First-principles data

We ran r²SCAN+U on Co3F10 [P21] and found that its calculated density is 3.83 g/cm3 and its E_hull (compound itself excluded from the hull) is 24 meV per atom. We ran HSE06 on AgNaSn2I6 [R3] and found that its calculated density is 4.632 g/cm3, its average nearest-neighbor distance ⟨dNN⟩ is 3.008 angstrom, its lattice parameter a is 8.012 angstrom, its c-axis lattice parameter is 21.85 angstrom and its avg. NN distance at the I site (4 neighbors) is 3.204 angstrom. We ran r2SCAN on Au2RuO3 [C2/m] and found that its calculated density is 11.03 g/cm3, its E_hull (compound itself excluded from the hull) is 246 meV per atom, its cohesive energy (E_coh) is 4.00 eV per atom and its electronic DOS g(EF) is 0.30 per eV per atom. When Pb2FeMoO6 [C2/m] is calculated with r²SCAN+U, the calculated density is 8.70 g/cm3 and the E_hull (compound itself excluded from the hull) is 58 meV per atom. When Bi4Sb3Te [Pm] is calculated with vdW-DF-cx, the calculated density is 8.60 g/cm3 and the electronic DOS g(EF) is 0.53 per eV per atom. When ScTa2Al4 [I4/mmm] is calculated with r2SCAN, the calculated density is 6.923 g/cm3, the average nearest-neighbor distance ⟨dNN⟩ is 2.707 angstrom, the lattice parameter a is 6.749 angstrom, the c-axis lattice parameter is 5.422 angstrom and the avg. NN distance at the Al site (9 neighbors) is 2.795 angstrom. When VAg [P4/nmm] is calculated with r2SCAN, the calculated density is 8.633 g/cm3, the average nearest-neighbor distance ⟨dNN⟩ is 2.638 angstrom, the lattice parameter a is 2.638 angstrom, the c-axis lattice parameter is 8.782 angstrom and the avg. NN distance at the V site (12 neighbors) is 2.755 angstrom. We ran PBEsol on Sn2Pb3S2Te3 [Cm] and found that its calculated density is 7.435 g/cm3, its average nearest-neighbor distance ⟨dNN⟩ is 3.015 angstrom, its lattice parameter a is 7.543 angstrom, its cell length b is 4.358 angstrom, its c-axis lattice parameter is 17.93 angstrom and its interaxial angle β in the conventional cell is 98.07 degrees. We ran r2SCAN on Sr2Al8C7 [R-3m] and found that its calculated density is 3.57 g/cm3, its E_hull (compound itself excluded from the hull) is 22 meV per atom and its cohesive energy (E_coh) is 5.24 eV per atom. We ran r²SCAN+rVV10 on amorphous Sb34Te34Se32 (remark: a learned potential made the glass) and found that its mass density (ρ) is 5.589 g/cm3, its modulus of elasticity is 22.141 GPa, its mean coordination number is 2.632, its bond length averaged over all bonds is 2.770 angstrom and its energy of formation is -0.084 eV per atom. We ran r²SCAN+rVV10 on Sc2Mg2Ru [I4/mmm] and found that its calculated density is 3.89 g/cm3, its E_hull (compound itself excluded from the hull) is -6 meV per atom, its cohesive energy (E_coh) is 4.08 eV per atom and its electronic DOS g(EF) is 0.44 per eV per atom. When Ni3PtSi4 [P21/m] is calculated with r2SCAN, the calculated density is 7.89 g/cm3, the E_hull (compound itself excluded from the hull) is 6 meV per atom, the cohesive energy (E_coh) is 5.32 eV per atom and the electronic DOS g(EF) is 0.27 per eV per atom.